DFT-r2SCAN gives LaCa<sub>6</sub>Sr [C2/m] a mean net atomic charge of Sr from Bader analysis of 0.81 e, a mean net atomic charge of Ca from Bader analysis of 0.34 e and a mean net atomic charge of La from Bader analysis of -2.88 e. DFT-r2SCAN gives Rh<sub>2</sub>MoTi<sub>3</sub> [P4/mmm] a mean net atomic charge of Ti from Bader analysis of 1.33 e, a mean net atomic charge of Mo from Bader analysis of -1.10 e and a mean net atomic charge of Rh from Bader analysis of -1.44 e. DFT-r2SCAN gives Zn<sub>2</sub>IrTi<sub>5</sub> [I4/mmm] a mean net atomic charge of Ti from Bader analysis of 1.03 e, a mean net atomic charge of Ir from Bader analysis of -2.97 e and a mean net atomic charge of Zn from Bader analysis of -1.09 e. DFT-r2SCAN gives Ga<sub>3</sub>NiZr<sub>3</sub> [C2/m] a mean net atomic charge of Zr from Bader analysis of 1.42 e, a mean net atomic charge of Ni from Bader analysis of -0.96 e and a mean net atomic charge of Ga from Bader analysis of -1.10 e. DFT-r2SCAN gives Ga<sub>2</sub>Ru<sub>2</sub>BaB [P4/mmm] a mean net atomic charge of Ba from Bader analysis of 1.22 e, a mean net atomic charge of Ru from Bader analysis of -0.46 e, a mean net atomic charge of Ga from Bader analysis of 0.00 e and a mean net atomic charge of B from Bader analysis of -0.31 e. DFT-r2SCAN predicts that PtNi<sub>3</sub> [Pmmm] has a mean net atomic charge of Ni from Bader analysis of 0.18 e and a mean net atomic charge of Pt from Bader analysis of -0.55 e. DFT-r2SCAN gives D019 Ir<sub>3</sub>Mo a mean net atomic charge of Mo from Bader analysis of 1.21 e and a mean net atomic charge of Ir from Bader analysis of -0.40 e. DFT-r2SCAN gives Fe [Fd-3m] a mean net atomic charge of Fe from Bader analysis of 0.00 e. DFT-r2SCAN predicts that Cu<sub>2</sub>LaBaAs<sub>2</sub> [P-3m1] has a mean net atomic charge of Ba from Bader analysis of 1.27 e, a mean net atomic charge of La from Bader analysis of 1.53 e, a mean net atomic charge of Cu from Bader analysis of -0.20 e and a mean net atomic charge of As from Bader analysis of -1.20 e. r²SCAN+rVV10 gives CeOAt [P4/nmm] a mean net atomic charge of Ce from Bader analysis of 2.00 e, a mean net atomic charge of O from Bader analysis of -1.34 e and a mean net atomic charge of At from Bader analysis of -0.66 e. DFT-r2SCAN gives PdBaN [P4<sub>2</sub>/mmc] a mean net atomic charge of Ba from Bader analysis of 1.36 e, a mean net atomic charge of Pd from Bader analysis of -0.08 e and a mean net atomic charge of N from Bader analysis of -1.27 e. r²SCAN+rVV10 predicts that SnCs<sub>4</sub>S<sub>4</sub> [P4<sub>2</sub>/nmc] has a mean net atomic charge of Cs from Bader analysis of 0.80 e, a mean net atomic charge of Sn from Bader analysis of 1.54 e and a mean net atomic charge of S from Bader analysis of -1.19 e. DFT-r2SCAN predicts that CsLiGa2H8 [R-3] has a mean net atomic charge of Cs from Bader analysis of 0.85 e, a mean net atomic charge of Li from Bader analysis of 0.91 e, a mean net atomic charge of Ga from Bader analysis of 1.10 e and a mean net atomic charge of H from Bader analysis of -0.49 e. DFT-r2SCAN gives Cu<sub>2</sub>CaO<sub>4</sub> [I4<sub>1</sub>/a] a mean net atomic charge of Ca from Bader analysis of 1.62 e, a mean net atomic charge of Cu from Bader analysis of 1.27 e and a mean net atomic charge of O from Bader analysis of -1.04 e. DFT-r2SCAN gives Cu<sub>3</sub>RhNi [Cc] a mean net atomic charge of Ni from Bader analysis of 0.05 e, a mean net atomic charge of Rh from Bader analysis of -0.28 e and a mean net atomic charge of Cu from Bader analysis of 0.08 e. r²SCAN+rVV10 predicts that niobium disulfide [P1] has a mean net atomic charge of Nb from Bader analysis of 1.80 e and a mean net atomic charge of S from Bader analysis of -0.90 e. r²SCAN+rVV10 gives ordered Hg<sub>0.5</sub>Cd<sub>0.5</sub>Se [I-42d] a mean net atomic charge of Hg from Bader analysis of 0.44 e, a mean net atomic charge of Cd from Bader analysis of 0.80 e and a mean net atomic charge of Se from Bader analysis of -0.62 e. DFT-r2SCAN predicts that ZrPO<sub>4</sub>F [C2/c] has a mean net atomic charge of Zr from Bader analysis of 2.84 e, a mean net atomic charge of P from Bader analysis of 3.91 e, a mean net atomic charge of O from Bader analysis of -1.50 e and a mean net atomic charge of F from Bader analysis of -0.76 e. DFT-r2SCAN predicts that Ca<sub>5</sub>P<sub>3</sub>O<sub>12</sub>Br [P6<sub>3</sub>/m] has a mean net atomic charge of Ca from Bader analysis of 1.65 e, a mean net atomic charge of P from Bader analysis of 3.87 e, a mean net atomic charge of O from Bader analysis of -1.59 e and a mean net atomic charge of Br from Bader analysis of -0.79 e. DFT-r2SCAN predicts that Sn<sub>3</sub>La<sub>5</sub>Sr [P6<sub>3</sub>/mcm] has a mean net atomic charge of Sr from Bader analysis of 1.16 e, a mean net atomic charge of La from Bader analysis of 0.95 e and a mean net atomic charge of Sn from Bader analysis of -1.97 e. r²SCAN+rVV10 gives rhombohedral CsNaAl2Cl8 [R-3, rhombohedral] a mean net atomic charge of Cs from Bader analysis of 0.89 e, a mean net atomic charge of Na from Bader analysis of 0.89 e, a mean net atomic charge of Al from Bader analysis of 2.46 e and a mean net atomic charge of Cl from Bader analysis of -0.84 e. DFT-r2SCAN gives La2Ru2Si [C2/c] a mean net atomic charge of La from Bader analysis of 1.22 e, a mean net atomic charge of Ru from Bader analysis of -1.18 e and a mean net atomic charge of Si from Bader analysis of -0.08 e. DFT-r2SCAN predicts that Cu<sub>2</sub>Co<sub>3</sub>La [P6/mmm] has a mean net atomic charge of La from Bader analysis of 1.41 e, a mean net atomic charge of Co from Bader analysis of -0.23 e and a mean net atomic charge of Cu from Bader analysis of -0.37 e. DFT-r2SCAN gives Ga<sub>8</sub>Pd<sub>4</sub>Ba [I4/mmm] a mean net atomic charge of Ba from Bader analysis of 1.15 e, a mean net atomic charge of Pd from Bader analysis of -0.61 e and a mean net atomic charge of Ga from Bader analysis of 0.16 e. r²SCAN+rVV10 gives ZnRa<sub>2</sub>Sb<sub>2</sub> [Ibam] a mean net atomic charge of Ra from Bader analysis of 1.33 e, a mean net atomic charge of Zn from Bader analysis of 0.18 e and a mean net atomic charge of Sb from Bader analysis of -1.42 e. DFT-r2SCAN predicts that Zr2Cu3 [P4/nmm] has a mean net atomic charge of Zr from Bader analysis of 1.14 e and a mean net atomic charge of Cu from Bader analysis of -0.71 e. r²SCAN+rVV10 predicts that pyrite-type MgTe2 [Pa-3] has a mean net atomic charge of Mg from Bader analysis of 1.63 e and a mean net atomic charge of Te from Bader analysis of -0.81 e. r²SCAN+U predicts that PdCu<sub>5</sub>Y<sub>2</sub>Ba<sub>4</sub>O<sub>14</sub> [Fmmm] has a mean net atomic charge of Ba from Bader analysis of 1.57 e, a mean net atomic charge of Y from Bader analysis of 2.24 e, a mean net atomic charge of Cu from Bader analysis of 1.12 e, a mean net atomic charge of Pd from Bader analysis of 0.95 e and a mean net atomic charge of O from Bader analysis of -1.24 e. DFT-r2SCAN predicts that Ag<sub>2</sub>CuSc [I-4m2] has a mean net atomic charge of Sc from Bader analysis of 1.60 e, a mean net atomic charge of Cu from Bader analysis of -0.41 e and a mean net atomic charge of Ag from Bader analysis of -0.59 e. DFT-r2SCAN predicts that Pu<sub>2</sub>PdTlS<sub>4</sub> [Cmcm] has a mean net atomic charge of Tl from Bader analysis of 0.66 e, a mean net atomic charge of Pd from Bader analysis of 0.05 e, a mean net atomic charge of Pu from Bader analysis of 1.81 e and a mean net atomic charge of S from Bader analysis of -1.08 e. DFT-r2SCAN gives SnInPt<sub>2</sub> [Pmmn] a mean net atomic charge of Pt from Bader analysis of -0.91 e, a mean net atomic charge of In from Bader analysis of 0.85 e and a mean net atomic charge of Sn from Bader analysis of 0.97 e. DFT-r2SCAN gives K<sub>2</sub>CmF<sub>7</sub> [C2/c] a mean net atomic charge of K from Bader analysis of 0.91 e, a mean net Bader charge per curium atom of 2.78 e and a mean net atomic charge of F from Bader analysis of -0.66 e.